Task: estimate the Boltzmann equation in r2SCAN, with Sc's mass set to 175 result for AlO6Sc3 (R-3, rhombohedral) (temperature: 300, grain: 20, mass of: Sc, mass: 175.0).
Answer: average lattice thermal conductivity at 300 K for a grain size of 20 nm (BTE, r2SCAN, atomic mass of one element modified) 3.27 W/mK